triclinic Rb2Sb2Te3S in P1, #1
functional: r2SCAN+rVV10
mean energy of the filled tellurium 5s states measured from the valence band edge: -10.20 eV
Te 5p orbital occupancy per atom: 4.6
mean energy of the filled tellurium 5p states measured from the valence band edge: -1.54 eV
S 3p orbital occupancy per atom: 4.8
mean energy of the filled sulfur 3p states measured from the valence band edge: -2.17 eV